First-principles data

Q: What does r²SCAN give for W4Co2C [Fd-3m]?
A: The formation energy from the elements is 0.0 eV per atom.

Task: estimate the HSE result for BaSrIrMg [#160] (remark: doubtful).
Answer: mean Fermi speed 4.262 10⁵ m/s